Simulation summary

compound; symmetry; case; method; remark; result
YPt2Ga; P63/mmc; -; r²SCAN; -; "closest Pt–Ga contact distance 2.62 angstrom; closest Y–Pt contact distance 2.94 angstrom"
C₁₂H₁₀N₂PtS₂; C2/c; -; r²SCAN+rVV10 shifted to the HSE06 gap; -; "refractive index at 589 nm for light polarized along b 0.00; n(589 nm) nearly ⊥ ab 1.74; refractive index at 589 nm in a direction 9° from the a axis 2.60"
FeCr2S4; C2/m; -; PET-OMat-S (machine-learned potential); -; lowest optical phonon frequency at Γ (imaginary shown as negative) 115.5 cm^-1
Mg14CuAl; P-6m2; -; r²SCAN; metallic, and in good metals electrons carry most of the heat; "K/G 1.76; longitudinal elastic wave velocity (vl) 6.05 km s⁻¹; shear-wave speed cs 3.44 km s⁻¹; Debye velocity 3.83 km s⁻¹; Debye characteristic temperature 413 K; minimum lattice thermal conductivity κ_min 0.95 W/mK"
ThK₂S₃; C2/m; -; r²SCAN; -; volume per atom 29.1 Å3/atom
(101) Co2Si-type Sr₂Ge surface; -; Sr-terminated, with Ge beneath, from the bulk band edges; HSE; -; surface ionization energy 2.76 eV
Ni₂SrTeO₆; R3; at 600 K; r²SCAN+U; -; "κph 2.5 W/mK; lattice thermal conductivity κ_pure of isotopically pure material 2.5 W/mK; κph with boundary scattering for 100 nm grains 2.0 W/mK; phonon thermal diffusivity Dph 0.76 mm²/s; CV 3.28 MJ/(m³ K); heat-capacity-weighted anharmonic linewidth (% of frequency) 4.7"
ZrRbCsO₃; C2/c; -; r²SCAN; -; "average Cs Bader charge 0.84 e; average Rb Bader charge 0.83 e; average Zr Bader charge 2.50 e; average O Bader charge -1.39 e"
P42/mnm MgF2(100) on P63mc BeO(11-20); -; -; r²SCAN+rVV10; -; "ideal work of separation 1.20 J m-2; shortest interatomic distance across the interface 1.63 angstrom; interface dipole 0.790 eV"
AgH₃C₅O₃S; P1̄; at 300 K; r²SCAN; -; phonon frequency at which cumulative κ_lat reaches 50% of the total 29 cm^-1
AlSeO4F; P-1; neutral F vacancy, 28-atom cell; GGA-PBEsol; -; net spin magnetization integrated over the cell 1 μB
AuTl₂AsBr₆; P1; -; r²SCAN+rVV10; -; "closest Au–Br contact distance 2.42 angstrom; closest As–Br contact distance 2.46 angstrom; closest Tl–Au contact distance 3.12 angstrom"